Computed values

formula	symmetry	functional	result
AlB2-type BaGa2	-	OFR2	cell volume (3 atoms) 83.02 Å³
Co	Fm-3m	DFT (PBE)	cell volume 43.71 Å³; number of atoms in the cell 4; volume per atom 10.93 Å³
rhombohedral HfTeHBr	#160	r2SCAN+D3(BJ)-ATM+SOC	unit cell volume (hexagonal axes, Z = 3) 251.8 Å³; volume per atom 20.98 Å³
B2 VMn	-	DFT (PBE)	unit cell volume (Z = 1) 23.84 Å³
rhombohedral GaBiTe2	#166	DFT (PBEsol)	unit cell volume (hexagonal axes, 12 atoms) 353.4 Å³
Ca2N	R-3m	PBE+D3(BJ)	unit cell volume (hexagonal axes, 9 atoms) 207.0 Å³
monoclinic La2Ti2O7 (lanthanum dititanate)	#4	SCAN	volume of the unit cell (44 atoms) 556.6 Å³; volume per atom 12.65 Å³
orthorhombic InAl2SbAs2	#71	PET-OMAD-S (machine-learned potential)	unit cell volume 257.2 Å³; number of atoms in the cell 12
tetragonal WMoSi4	#123	DFT (r2SCAN)	unit cell volume 80.42 Å³; number of formula units Z 1
triclinic RbCdAsBr3Cl3	#1	DFT (r2SCAN)	unit cell volume 302.5 Å³; number of formula units Z 1
GePN3	Cc	hybrid DFT (HSE06)	unit-cell volume 240.2 Å³; number of formula units Z 4
tetragonal W2CoB2	#127	DFT (PBEsol)	conventional cell volume (10 atoms) 101.9 Å³
orthorhombic ordered Ta0.5Nb0.5Al3	#65	vdW-DF-cx	conventional cell volume 254.3 Å³; number of atoms in the cell 16
La2O2Te	I4/mmm	RPBE	unit cell volume (10 atoms) 232.3 Å³
hexagonal CsNaTe	#194	DFT (r2SCAN)	unit cell volume (6 atoms) 255.2 Å³; volume per atom 42.53 Å³
cubic Al3Mn	#221	DFT (PBEsol)	unit cell volume (Z = 1) 55.56 Å³; volume per atom 13.89 Å³